Calculated properties

Q: What does PET-OMat-S (machine-learned potential) give for V2WTaC4 (P3m1)?
A: The unit cell volume is 81.30 Å³, the number of atoms in the cell is 8 and the volume per atom is 10.16 Å³.